Calculated properties

Formula  Symmetry  System  Method  Remark  Total magnetic moment per atom [μB per atom]
La3N2F3  C2/m  -  r²SCANh  -  0.00
ZrNiGa  P-62m  -  DFT-r2SCAN  -  0.00
Ca2Fe2O5  Pnma  -  LAK  in its own antiferromagnetic order  0.00
CsMnOSe  P4/nmm  on the lattice of TlMnOSe  DFT-PBEsol  -  0.93
Sc2TiN3  Immm  -  DFT-r2SCAN  -  0.00
MnTa4Se8  F-43m  -  DFT-r2SCAN  -  0.00
Sr2La4Mg2RuO12  P4/nmm  -  DFT-r2SCAN  -  0.10
Bi2Sb3P3  P4/mmm  -  r²SCAN+rVV10  -  0.00
Ba3Cr2Se6  R-3c  -  DFT-r2SCAN  -  0.00
Ca5(BO3)3F  Cm  -  DFT-r2SCAN  -  0.00
Zr12Tl3Sn  Pmmm  -  DFT-r2SCAN  the magnetic order is undecided  0.10
Rb4YNp3O12  Im-3m  -  DFT-r2SCAN  -  0.10
SrPdMnSi2  F222  -  DFT-PBEsol  -  0.52
VMn3Rh4  Pmmm  -  DFT-r2SCAN  -  1.77
CrTiMoO6  P42nm  -  r²SCAN+U  -  0.44
SrMoC  P-3m1  -  DFT-r2SCAN  -  0.00
CrPd7Cu4  C2/m  -  DFT-r2SCAN  -  0.00
BeVSi2O6  C2/c  -  r²SCAN+U  -  0.00
Ta3NbFe4Co4Ga4  P-43m  -  DFT-PBEsol  -  0.25
Sc3Ir2In4  P-6  -  DFT-r2SCAN  -  0.03
Sc4NiIn3  P4/mmm  spins alternating (110) planes  SOGGA11  -  0.00
YbAgF4  I4/mcm  -  DFT-r2SCAN  -  0.00
Sr3Co4Ge4  I-43m  -  DFT-r2SCAN  -  0.00
Cs3Cu2MnCl9  P-3m1  -  r²SCAN+U+rVV10  -  0.20
VMo7PdAu3  P42mc  -  DFT-r2SCAN  the magnetic order is undecided  0.00
Mn3Pt4Cu  P4/mmm  -  DFT (LDA)  not the ground state  1.46
BaCuUS4  P21/m  -  DFT-r2SCAN  -  0.00
Ti2Si5  I4/mmm  -  DFT-r2SCAN  -  0.00
GdY3Sc4O12  Pm  -  DFT-PBEsol  -  0.35
YThSb2  I41/amd  -  r²SCAN+rVV10  -  0.00
Zr2MnZn3  R-3m  -  DFT-r2SCAN  -  0.00
Co3Ni2Rh6Be2Al3  P4/mmm  -  DFT-PBEsol  the magnetic order is undecided  0.43